Simulation summary

Within PBEsol, Cs4SnPbSb4 (I222) is found to have a conventional cell volume of 930.6 Å³, a number of atoms in the cell of 20 and a volume per atom of 46.53 Å³.
Within PBE, WZ GaAs is found to have a conventional cell volume (Z = 2) of 95.93 Å³.
TiMo (C2/m) was studied in EAM (force field), where its conventional cell volume equals 197.6 Å³, its number of formula units Z equals 6 and its volume per atom equals 16.47 Å³.
Mg2Lu2Zr (I4/mmm) was studied in PBEsol, where its conventional cell volume equals 244.1 Å³ and its number of formula units Z equals 2.